crystal  space group  functional  remark  result
Lu₄Ca₃O₉  R3, no. 146  r2SCAN  signs depend on the cell's orientation  electrons' part of the Pockels coefficient (r11) 0.57 pm/V; electrons' part of the Pockels coefficient (r33) -0.04 pm/V; electrons' part of the Pockels coefficient (r51) -0.01 pm/V; electrons' part of the Pockels coefficient (r22) 0.07 pm/V; electrons' part of the Pockels coefficient (r13) -0.01 pm/V; electrons' part of the Pockels coefficient (r41) 0.00 pm/V
VCu₃Te₃Se  R3m, no. 160  r2SCAN  signs depend on the cell's orientation  electrons' part of the Pockels coefficient (r33) -0.23 pm/V; electrons' part of the Pockels coefficient (r22) -1.21 pm/V; electrons' part of the Pockels coefficient (r13) -0.26 pm/V; electrons' part of the Pockels coefficient (r51) -0.27 pm/V